DFT results

Q: What does HSE06 give for FrFeI₃ (space group #15)?
A: The calculated bandgap energy is 3.3 eV.

Q: What does HSE06 give for Ti₅Ir₃ (space group #229)?
A: The cell volume per atom is 15 A^3/atom.

Task: estimate the r²SCAN+rVV10 with dielectric-dependent hybrid r²SCAN band edges result for the AgInS₂(110)/AgInSe₂(110) heterojunction, fit 2 (remark: not checked against measurements).
Answer: VBM of AgInS₂ relative to AgInSe₂ -0.43 eV and CBM of AgInS₂ relative to AgInSe₂ 0.28 eV

Q: What does r²SCAN+rVV10 give for a-SiO₂-CaO-TiO₂-Al₂O₃ (16.9 mol% CaO, 15.9 mol% TiO₂ and 5.8 mol% Al₂O₃, balance SiO₂) (remark: a learned potential made the glass)?
A: The specific heat capacity in the harmonic approximation at 500 K is 0.923 J/g·K and the specific heat capacity in the harmonic approximation at 600 K is 0.975 J/g·K.

Q: What does r²SCAN+rVV10 give for a-As₄₆Te₅₄ (remark: a learned potential made the glass)?
A: The average Born dynamical charge of arsenic is 0.80 e and the average Born dynamical charge of tellurium is -0.68 e.

Task: estimate the r²SCAN result for GeNb3S6 (space group P6322).
Answer: heat of formation -1.1 eV per atom

Task: estimate the r²SCAN result for ScWB₃ (space group #63).
Answer: modulus of elasticity in shear 235 GPa, modulus of elasticity 543 GPa, Poisson's ratio ν 0.16, theoretical density 8.74 g/cc, B 262 GPa and universal elastic anisotropy index 0.16

Q: What does r²SCAN-L give for Ga₄BAs₂Sb₃ (space group #44)?
A: The m_e* is 0.04 m0.